compound  space group  method  spin magnetisation [T]  expt.
RuCrV  P3m1, no. 156  r2SCAN with spin–orbit coupling  0.30  -
Mn5CrV4  P4/mmm, no. 123  r2SCAN with spin–orbit coupling  0.13  -
PtNi5  P4/mmm, no. 123  r2SCAN with spin–orbit coupling  0.69  -
Fe5IrSi2  P-4m2  r2SCAN with spin–orbit coupling  1.45  -
CuPt4Ni5  C2/m, no. 12  r2SCAN with spin–orbit coupling  0.51  -
Au6Pd5Mn  Cmmm, no. 65  r2SCAN with spin–orbit coupling  0.30  -
CoCu3S4  I-42m, no. 121  r2SCAN with spin–orbit coupling  0.15  -
Cu2Pd3Fe  Cmmm, no. 65  r2SCAN with spin–orbit coupling  0.59  -
Mn4V3Ta  Pmmm, no. 47  r2SCAN with spin–orbit coupling  0.17  -
CuPt6Fe5  Cmmm, no. 65  r2SCAN with spin–orbit coupling  1.31  -
YFe6Co6  Immm  r2SCAN with spin–orbit coupling  1.87  -
FeB-type MnB  Pnma  r2SCAN with spin–orbit coupling  1.46  saturation moment per atom 0.96 μB (0 K)